At the PBEsol level, HfNbCSn (P-3m1) shows a ΔH$_f$ of -0.70 eV atom⁻¹.
According to MACE-MPA-0 (machine-learned potential), Co$_2$NiAl$_3$ (P4/mmm, tetragonal) has a ΔH$_f$ of -0.62 eV atom⁻¹.
At the PBEsol level, Pt2Li (Fd-3m) shows a ΔH$_f$ of -0.35 eV atom⁻¹.
According to r2SCAN, CuCdCr$_4$Se$_8$ (F$\bar{4}$3m, cubic) has a ΔH$_f$ of -0.76 eV atom⁻¹.
At the HSE06 level, Sc$_3$GaN (Pm$\bar{3}$m, cubic) (remark: doubtful: it includes the strain energy of another functional's geometry) shows a ΔH$_f$ of -1.27 eV atom⁻¹.
According to r2SCAN, Zr$_2$RuPtBi$_2$ (I$\bar{4}$2d, tetragonal) has a ΔH$_f$ of -0.73 eV atom⁻¹.
At the r2SCAN level, ZnInGeN$_3$ (P2$_1$, monoclinic) shows a ΔH$_f$ of -0.22 eV atom⁻¹.
At the r2SCAN level, Mg7Si8O22F2 (Pnnm) shows a ΔH$_f$ of -3.12 eV atom⁻¹.
At the optPBE-vdW level, TiSn$_3$S$_6$Te$_2$ (P3m1, trigonal) shows a ΔH$_f$ of -0.57 eV atom⁻¹.
At the PET-MAD-S 1.6 (machine-learned potential) level, Ca$_6$La$_3$Al$_2$GaN$_3$ (C2/m, monoclinic) shows a ΔH$_f$ of -0.82 eV atom⁻¹.
According to r2SCAN, BaCaCoWO$_6$ (F$\bar{4}$3m, cubic) has a ΔH$_f$ of -2.55 eV atom⁻¹.
At the r2SCAN level, LaIr$_2$Al$_5$ (Immm, orthorhombic) shows a ΔH$_f$ of -0.86 eV atom⁻¹.
According to r²SCAN+SOC, NaLi$_2$LaP$_2$ (P$\bar{3}$m1, trigonal) has a ΔH$_f$ of -1.09 eV atom⁻¹.
According to r2SCAN, VFeAs2 (P21/m) has a ΔH$_f$ of -0.35 eV atom⁻¹.
According to HSE06, BaHfP$_2$ (R$\bar{3}$m, rhombohedral) (remark: doubtful: it includes the strain energy of another functional's geometry) has a ΔH$_f$ of -1.26 eV atom⁻¹.
At the r2SCAN level, Co$_2$Sn$_{13}$ (P$\bar{1}$, triclinic) shows a ΔH$_f$ of 0.13 eV atom⁻¹.
According to r²SCAN+rVV10, CdGa$_2$HfO$_6$ (P$\bar{6}$m2, hexagonal) (remark: doubtful: it includes the strain energy of another functional's geometry) has a ΔH$_f$ of -1.95 eV atom⁻¹.
According to r2SCAN, Sr$_3$Mg$_2$Cu$_2$As$_4$ (P$\bar{3}$m1, trigonal) has a ΔH$_f$ of -1.03 eV atom⁻¹.
At the r2SCAN level, SrCu$_2$Sn (R$\bar{3}$m, rhombohedral) shows a ΔH$_f$ of -0.28 eV atom⁻¹.
At the r2SCAN level, Fe$_4$GeAs$_3$ (R3, rhombohedral) shows a ΔH$_f$ of 0.14 eV atom⁻¹.
At the HSE06 level, SrMgHg$_2$In$_2$ (P$\bar{3}$m1, trigonal) shows a ΔH$_f$ of -0.33 eV atom⁻¹.
At the PBEsol+D3(BJ) level, CdSnO$_3$ (R32, rhombohedral) shows a ΔH$_f$ of -1.51 eV atom⁻¹.
According to r2SCAN, V2RhNi8 (C2/m) has a ΔH$_f$ of -0.15 eV atom⁻¹.
At the r2SCAN level, Tl$_4$InP$_3$S$_3$ (Pmm2, orthorhombic) shows a ΔH$_f$ of -0.08 eV atom⁻¹.